crystal & symmetry & method & bulk modulus [GPa] \\
\hline
Ti$_{5}$AuSb$_{3}$ & No. 193 & r²SCAN & 128 \\